DFT results

| Formula | Symmetry | System | Functional | Remark | Result |
|---|---|---|---|---|---|
| SrPbZr3O8 | Cm, no. 8 | - | DFT (PBEsol) | - | computed smallest direct gap 3.485 eV |
| C7H9NO2S | P1, no. 1 | at 2 GPa | DD-RSH-CAM | - | computed bandgap energy 6.75 eV |
| Sc3Ir2 | P-3m1, no. 164 | - | r2SCAN meta-GGA | - | shear modulus 42.6 GPa; Young's modulus 115 GPa; Poisson's ratio 0.35; crystal density 8.85 g/cc; B 127 GPa; elastic anisotropy (universal index) 0.83 |
| TiV2MoSe6 | R3 | - | PBEsol+SOC | doubtful | magnetic moment 0.22 μB per atom |